{"compound": "Sc4C2P", "space_group": "Cmcm", "method": "DFT (r2SCAN)", "C44 [GPa]": 76.9, "C55 [GPa]": 92.2, "C66 [GPa]": 102}
{"compound": "Mg₂Pd", "space_group": "#140", "method": "DFT (r2SCAN)", "remark": "metallic, and in good metals electrons carry most of the heat", "carrier thermal conductivity at 300 K according to the Wiedemann–Franz law [W/(m K)]": 81, "B/G": 2.14, "longitudinal speed of sound [km/s]": 4.87, "S-wave velocity VS [km/s]": 2.62, "average sound velocity [km/s]": 2.92, "θ_Debye [K]": 327, "amorphous limit of the lattice thermal conductivity [W/(m K)]": 0.80}
{"compound": "melilite-type Eu₂MgSi₂O₇", "system": "evaluated at temperature T = 600 K", "method": "DFT (r2SCAN)", "third-order anharmonic force in classically sampled thermal configurations as a percent of the harmonic force": 21, "Γ_4ph as a percentage of Γ_total for heat-carrying phonons": 16, "100 × κC/(κP + κC)": 40}
{"compound": "NaTl₃F₆", "space_group": "#225", "method": "DFT (r2SCAN)", "average Bader volume of Na [Å3]": 7.5, "average Bader volume of Tl [Å3]": 23.7, "average Bader volume of F [Å3]": 15.0}